First-principles data

1. Sc₄GeTe₃ (space group Cmmm): r²SCAN unit cell volume 391.7 Å³, number of atoms in the cell 16
2. Y₂FeIr₄Ge₃ (space group P-4m2): r²SCAN unit cell volume 174.9 Å³, number of atoms in the cell 10
3. ordered Sn₀.₅Si₀.₅O₂ (space group Cmmm): SCAN unit cell volume (12 atoms) 118.0 Å³
4. NbZrSnS₆ (space group P3m1): rev-vdW-DF2 unit cell volume (9 atoms) 193.0 Å³